Simulation summary

With r2SCAN+U, we obtain for Na₂Cu(SO₄)₂·6H₂O (P2₁/c) a net magnetic moment of 1.00 μB/formula unit.
With DFT-PBE, we obtain for BaAlSiH (P3m1) a magnetic moment per formula unit of 0.00 μB.
With rSCAN, we obtain for TiAg₂ (Cmmm) (remark: another spin order may be lower) a net magnetic moment of 1.80 μB per formula unit.
With r2SCAN+rVV10, we obtain for C₈H₆EuNO₈ (P1̄) a magnetic moment of 6.0 μB per formula unit.
Calculations on SrLa₂O₄ (Fd3̄m) with DFT-HSE06 yield a total magnetic moment per formula unit of 0.00 μB.
Calculations on HgCoC4N4Se4 (I-4) with DFT-HSE06 yield a magnetic moment per formula unit of 3.00 μB.
Calculations on CsHgCl₃ (I4/mcm) with r2SCAN+rVV10 yield a total spin moment of 0.00 μB per formula unit.
With r2SCAN+U, we obtain for Li₃FeSiO₅ (P1) a M_tot of 0.00 μB per formula unit.
Calculations on YHfN₂ (R3̄m) with DFT-PBEsol yield a net moment of 0.00 μB/formula unit.
Calculations on FeCoB₂ (Amm2) with DFT-r2SCAN (remark: other calculations of this phase find no net moment) yield a net moment of 1.08 μB/formula unit.
With DFT-r2SCAN, we obtain for Ni₂PtIn (I4̄m2) a magnetic moment of 1.0 μB per formula unit.
Calculations on Hf₂TiCo₃Ge₂Si (Pm) with DFT-PBE (remark: doubtful; another spin order may be lower) yield a magnetic moment of 0.82 μB/formula unit.
With WC, we obtain for Fe3PdPt3Ni5 (Pmmm) (remark: another spin order may be lower) a magnetic moment per formula unit of 13.63 μB.
With DFT-PBE, we obtain for LaVN₂ (P4/nmm) a magnetic moment of 0.00 μB per formula unit.
With DFT-PBE, we obtain for half-Heusler IrMnSb a total spin moment of 3.12 μB per formula unit.
Calculations on Cs₃GaSe₃ (P2₁/c) with r2SCAN+rVV10 yield a magnetic moment of 0.00 μB per formula unit.
With DFT-HSE06, we obtain for Fe₃Co₃Pt₂ (Fmmm) (remark: another spin order may be lower) a net moment of 16.08 μB/formula unit.
Calculations on MgCuZn₂O₄ (I4̄2m) with PBEsol+U (remark: another spin order may be lower) yield a net magnetisation per formula unit of 1.00 μ_B.
With DFT-r2SCAN, we obtain for RbTiV₂O₇ (P2/c) (remark: another spin order may be lower) a magnetic moment per formula unit of 1.00 μB.
Calculations on CaFe₂Si₂ (I4/mmm) with DFT-r2SCAN yield a magnetic moment per formula unit of 0.00 μB.
With r2SCAN+U, we obtain for VMoO2 (Pc) a net magnetic moment of 0.00 μB/formula unit.
With r2SCAN+rVV10, we obtain for RbH2S3 (C2) a total magnetic moment of 0.00 μB per formula unit.
With DFT-PBEsol, we obtain for NiMn2S4 (Fd-3m) a magnetic moment of 4.59 μB per formula unit.
Calculations on D019 YAl3 (P63/mmc) with DFT-r2SCAN yield a net moment per formula unit of 0.00 μB.